DFT results

Co7Mn6 in R-3m, #166 | DFT-PBE | net moment 0.00 μB/formula unit
C2Cr3 in Cmcm, #63 | DFT-r2SCAN | net moment 0.00 μB/formula unit